Simulation summary

r2SCAN+rVV10 gives Sr₅As₂P₆ [#12] (temp. 600 K) a frequency below which phonons contribute 50% of κ_L in 100 nm grains of 52 1/cm and a frequency below which phonons contribute 90% of κ_L in 100 nm grains of 121 1/cm. DFT (r2SCAN) predicts that La₅InS₈ [#82] (temp. 600 K) has a frequency below which phonons contribute 50% of κ_L in 100 nm grains of 35 1/cm and a frequency below which phonons contribute 90% of κ_L in 100 nm grains of 120 1/cm. DFT (r2SCAN) gives Li₃AlSiO₅ [#33] (temp. 600 K) a frequency below which phonons contribute 50% of κ_L in 100 nm grains of 109 1/cm and a frequency below which phonons contribute 90% of κ_L in 100 nm grains of 283 1/cm. DFT (r2SCAN) gives Cs₂Cd(SeO₃)₂ [#166] (temp. 300 K) a frequency below which phonons contribute 50% of κ_L in 100 nm grains of 49 1/cm and a frequency below which phonons contribute 90% of κ_L in 100 nm grains of 199 1/cm. DFT (r2SCAN) gives Cs₂TiGe₃O₉ [#176] (temp. 300 K) a frequency below which phonons contribute 50% of κ_L in 100 nm grains of 55 1/cm and a frequency below which phonons contribute 90% of κ_L in 100 nm grains of 286 1/cm. DFT (r2SCAN) gives yttrium dititanate [#12] (temp. 300 K) a frequency below which phonons contribute 50% of κ_L in 100 nm grains of 84 1/cm and a frequency below which phonons contribute 90% of κ_L in 100 nm grains of 365 1/cm. r2SCAN+rVV10 predicts that LaY₂ScSe₆ [#146] (temp. 300 K) has a frequency below which phonons contribute 50% of κ_L in 100 nm grains of 37 1/cm and a frequency below which phonons contribute 90% of κ_L in 100 nm grains of 137 1/cm. r2SCAN+rVV10 gives La2Cl5 [P21/m] (at 600 K) a frequency below which phonons contribute 50% of κ_L in 100 nm grains of 47 1/cm and a frequency below which phonons contribute 90% of κ_L in 100 nm grains of 98 1/cm. DFT (r2SCAN) gives Zn₂AlCr₃S₈ [#166] (temp. 600 K) a frequency below which phonons contribute 50% of κ_L in 100 nm grains of 81 1/cm and a frequency below which phonons contribute 90% of κ_L in 100 nm grains of 186 1/cm. DFT (r2SCAN) gives BaSrSi [#62] (temp. 600 K) a frequency below which phonons contribute 50% of κ_L in 100 nm grains of 34 1/cm and a frequency below which phonons contribute 90% of κ_L in 100 nm grains of 95 1/cm. r2SCAN+U predicts that Cr2TiO4 [I41/amd] (at 600 K) has a frequency below which phonons contribute 50% of κ_L in 100 nm grains of 102 1/cm and a frequency below which phonons contribute 90% of κ_L in 100 nm grains of 341 1/cm. DFT (r2SCAN) predicts that CaZrSi2O7 [C2] (at 300 K) has a frequency below which phonons contribute 50% of κ_L in 100 nm grains of 124 1/cm and a frequency below which phonons contribute 90% of κ_L in 100 nm grains of 403 1/cm.